Simulation summary

CaH₂P₄O₁₂ (space group P2₁/c) was studied in r²SCAN (remark: without LO-TO splitting), where its highest-frequency Γ mode without LO–TO splitting equals 2866 cm⁻¹.
gaudefroyite (Ca₄Mn₃O₃(BO₃)₃(CO₃)) was studied in r²SCAN+U (remark: without LO-TO splitting), where its highest-frequency Γ mode without LO–TO splitting equals 1499 cm⁻¹.